Calculated properties

DFT (r2SCAN) gives FeDyC2 (Amm2, No. 38) (remark: With all its spins parallel, the crystal lies 20 meV per spin above this order in r2SCAN, which is far more than in the model. So its spins don't follow the model, and none of these values can be relied on) a mean combined spin moment of each Fe atom and the polarization it induces of 1.78 Bohr magnetons.

DFT (r2SCAN) predicts that CaAuF6 (P-1) has a mean combined spin moment of each Au atom and the polarization it induces of 1 Bohr magnetons.

r2SCAN+rVV10 predicts that C16H28Cl6MnN4 (P-1, No. 2) has a mean combined spin moment of each Mn atom and the polarization it induces of 5 Bohr magnetons.

DFT (r2SCAN) predicts that AuCoNb (Cmcm, No. 63) (remark: With all its spins parallel, the crystal lies 24 meV per spin above this order in r2SCAN, which is far more than in the model. So its spins don't follow the model, and none of these values can be relied on) has a mean combined spin moment of each Co atom and the polarization it induces of 1.01 Bohr magnetons.

r2SCAN+U predicts that NbMnBa2O6 (C2/c, No. 15) has a mean combined spin moment of each Mn atom and the polarization it induces of 4 Bohr magnetons.

r2SCAN+U predicts that Pb2CuB2O6 (P2_1/c, No. 14) has a mean combined spin moment of each Cu atom and the polarization it induces of 1 Bohr magnetons.

DFT (r2SCAN) gives RuFe2Sr3O9 (P-3m1, No. 164) a mean combined spin moment of each Fe atom and the polarization it induces of 4.31 Bohr magnetons and a mean combined spin moment of each Ru atom and the polarization it induces of 2.64 Bohr magnetons.

r2SCAN+U gives spinel cobalt rhodite a mean combined spin moment of each Co atom and the polarization it induces of 3 Bohr magnetons.

r2SCAN+U predicts that MoBaRbF6 (P-31c, No. 163) has a mean combined spin moment of each Mo atom and the polarization it induces of 3 Bohr magnetons.

DFT (r2SCAN) gives CrV5 (Cmmm, No. 65) a mean combined spin moment of each Cr atom and the polarization it induces of 0.94 Bohr magnetons.

DFT (r2SCAN) predicts that Mn2Y2B2C (C2/m, No. 12) has a mean combined spin moment of each Mn atom and the polarization it induces of 1.69 Bohr magnetons.

r2SCAN+U gives CuNiV4O12 (C2) a mean combined spin moment of each Cu atom and the polarization it induces of 1 Bohr magnetons and a mean combined spin moment of each Ni atom and the polarization it induces of 2 Bohr magnetons.

DFT (r2SCAN) predicts that RuAlO4 (P2_1/c, No. 14) has a mean combined spin moment of each Ru atom and the polarization it induces of 2.58 Bohr magnetons.

r2SCAN+U predicts that CoFeV4O12 (P1) has a mean combined spin moment of each Co atom and the polarization it induces of 3 Bohr magnetons and a mean combined spin moment of each Fe atom and the polarization it induces of 4 Bohr magnetons.

DFT (r2SCAN) gives TcNa3O4 (P2/c, No. 13) a mean combined spin moment of each Tc atom and the polarization it induces of 2 Bohr magnetons.

DFT (r2SCAN) gives VZnMg14O16 (Pmmm, No. 47) a mean combined spin moment of each V atom and the polarization it induces of 2.96 Bohr magnetons.

DFT (r2SCAN) gives Ca122 (I4/mmm, No. 139) a mean combined spin moment of each Fe atom and the polarization it induces of 2.93 Bohr magnetons.

DFT (r2SCAN) gives Ti2CaS4 (C2/m, No. 12) a mean combined spin moment of each Ti atom and the polarization it induces of 1 Bohr magnetons.

r2SCAN+U predicts that V3CrZn2O8 (R-3, No. 148) has a mean combined spin moment of each Cr atom and the polarization it induces of 3 Bohr magnetons and a mean combined spin moment of each V atom and the polarization it induces of 2 Bohr magnetons.

DFT (r2SCAN) predicts that Co2Zr2Mg (P4/mbm, No. 127) (remark: With all its spins parallel, the crystal lies 36 meV per spin above this order in r2SCAN, which is far more than in the model. So its spins don't follow the model, and none of these values can be relied on) has a mean combined spin moment of each Co atom and the polarization it induces of 1.32 Bohr magnetons.

r2SCAN+U+rVV10 predicts that VSnTlI6 (P312, No. 149) has a mean combined spin moment of each V atom and the polarization it induces of 2 Bohr magnetons.

r2SCAN+U gives In3V2F9 (R-3c) a mean combined spin moment of each V atom and the polarization it induces of 2 Bohr magnetons.

r2SCAN+U predicts that EuPd3S4 (Pm-3n) has a mean combined spin moment of each Eu atom and the polarization it induces of 6.82 Bohr magnetons.

r2SCAN+U gives Ga2InCoO6 (C2/c, No. 15) a mean combined spin moment of each Co atom and the polarization it induces of 4 Bohr magnetons.